| compound | symmetry | method | energy released on reaction with solid S (RPA) [eV per S atom] |
|---|---|---|---|
| MoCoSi | Pnma | the RPA on a reaction (on r2SCAN's orbitals) | 1.33 |